Calculated properties

ZrTi$_3$Fe$_2$ (P4/mmm); r2SCAN; imaginary part of the dielectric constant due to interband transitions at 3 eV 19; imaginary part of the dielectric constant due to interband transitions at 5 eV 8.6
Mg8InGa5 (I-4); r2SCAN; imaginary part of the dielectric constant due to interband transitions at 0.5 eV 207; imaginary part of the dielectric constant due to interband transitions at 0.75 eV 120; imaginary part of the dielectric constant due to interband transitions at 1 eV 78; imaginary part of the dielectric constant due to interband transitions at 1.25 eV 55; imaginary part of the dielectric constant due to interband transitions at 1.5 eV 40; imaginary part of the dielectric constant due to interband transitions at 2 eV 19
Y$_2$Pt$_4$In$_3$Si (P$\bar{4}$m2); r2SCAN; imaginary part of the dielectric constant due to interband transitions at 0.5 eV 60; imaginary part of the dielectric constant due to interband transitions at 0.75 eV 47; imaginary part of the dielectric constant due to interband transitions at 1 eV 46; imaginary part of the dielectric constant due to interband transitions at 1.25 eV 30; imaginary part of the dielectric constant due to interband transitions at 1.5 eV 21; imaginary part of the dielectric constant due to interband transitions at 2 eV 14
NiRu$_2$Ga$_3$ (P4/mmm); r2SCAN; imaginary part of the dielectric constant due to interband transitions at 3 eV 9.4; imaginary part of the dielectric constant due to interband transitions at 5 eV 7.5
Sr$_2$InSn (P4/mmm); r2SCAN; imaginary part of the dielectric constant due to interband transitions at 0.5 eV 78; imaginary part of the dielectric constant due to interband transitions at 0.75 eV 30; imaginary part of the dielectric constant due to interband transitions at 1 eV 16; imaginary part of the dielectric constant due to interband transitions at 1.25 eV 15; imaginary part of the dielectric constant due to interband transitions at 1.5 eV 16; imaginary part of the dielectric constant due to interband transitions at 2 eV 7.7
V$_4$GeAsN$_2$ (P$\bar{6}$m2); r2SCAN; imaginary part of the dielectric constant due to interband transitions at 0.5 eV 47; imaginary part of the dielectric constant due to interband transitions at 0.75 eV 43; imaginary part of the dielectric constant due to interband transitions at 1 eV 43; imaginary part of the dielectric constant due to interband transitions at 1.25 eV 41; imaginary part of the dielectric constant due to interband transitions at 1.5 eV 35; imaginary part of the dielectric constant due to interband transitions at 2 eV 21
La$_3$Pt$_2$Ge$_4$ (C2/m); r2SCAN; imaginary part of the dielectric constant due to interband transitions at 3 eV 13; imaginary part of the dielectric constant due to interband transitions at 5 eV 8.7
MgVRh$_2$ (Fm$\bar{3}$m); r2SCAN; imaginary part of the dielectric constant due to interband transitions at 0.5 eV 90; imaginary part of the dielectric constant due to interband transitions at 0.75 eV 50; imaginary part of the dielectric constant due to interband transitions at 1 eV 40; imaginary part of the dielectric constant due to interband transitions at 1.25 eV 33; imaginary part of the dielectric constant due to interband transitions at 1.5 eV 28; imaginary part of the dielectric constant due to interband transitions at 2 eV 23